## NbPt$_3$S$_6$Se$_2$ (space group P3m1)
rVV10 results
unit-cell volume: 245.1 Å³
number of formula units Z: 1
volume per atom: 20.42 Å³

## CuMn$_7$O$_{12}$ (space group P1)
r²SCAN results
cell volume (Z = 1): 197.6 Å³
volume per atom: 9.880 Å³